DFT results

1. intermetallic Pt2CuAl in P2/m, monoclinic: TPSS density of states within about 0.2 eV of the Fermi level 0.492 states/eV per atom, mean Fermi velocity 5.039 10⁵ m/s
2. Hf2Ta4Ge3C3 in C2/c, monoclinic: r2SCAN meta-GGA resistivity times mean free path along worst axis 30.1 ×10⁻¹⁶ Ω m²
3. Mg4La3 in I4/mmm, (001) surface, 16.5 Å film: DFT (PBEsol) surface energy 0.96 J/m2
4. Na2FeO3 (sodium iron oxide) in P-1, triclinic: r2SCAN+U mean electron effective mass 7.10 m_e